Q: What does PET-OMAD-S (machine-learned potential) give for Ti$_{2}$MoSi in #131?
A: The softest optical mode frequency at q = 0 (negative if unstable) is 169.8 cm^-1.

Task: estimate the HSE06 (on a learned potential's structures, which DFT didn't relax again where its forces were small, with any size correction from that potential's own relaxations, and in HSE06's lattice) result for norbergite-type Al$_{3}$BO$_{6}$ (ion: Cu, by: interstitial, directions: 1).
Answer: lowest barrier to long-range interstitial Cu migration with the HSE06 hybrid functional 1.41 eV

Task: estimate the HSE result for Se substituting for P in Ca3BPO3 in P63/mmc (1 in 6).
Answer: calculated largest spacing between adjacent energy levels near the Fermi level 2.909 eV and calculated energy gap between occupied and unoccupied states 0.000 eV

Q: What does r²SCAN+rVV10 give for C$_{12}$H$_{10}$N$_{2}$PtS$_{2}$ in #15?
A: The bulk modulus is 12 GPa.

Task: estimate the GGA-PBEsol result for Rb$_{2}$LiIrBr$_{6}$ in #164 (-1.2% biaxial strain in the (11-20) plane).
Answer: softest optical mode frequency at q = 0 (negative if unstable) 23.41 cm^-1, average high-frequency dielectric constant 3.678 and n$_{∞}$ (orientational average) 1.918

Q: What does r²SCAN give for YAuGa in #44?
A: The elastic tensor component C$_{44}$ is 51.8 GPa, the elastic tensor component C$_{55}$ is 63.6 GPa and the elastic tensor component C$_{66}$ is 46.1 GPa.

Task: estimate the GAM result for Rb$_{4}$AuBr$_{3}$ in #65.
Answer: softest optical mode frequency at q = 0 (negative if unstable) 26.28 cm^-1, average high-frequency dielectric constant 2.728 and n$_{∞}$ (orientational average) 1.652

Q: What does r²SCAN give for WC-type MoN in P-6m2 (at 300 K)?
A: The wavenumber below which vibrational modes carry 50% of the heat current is 138 cm^-1 and the wavenumber below which vibrational modes carry 90% of the heat current is 231 cm^-1.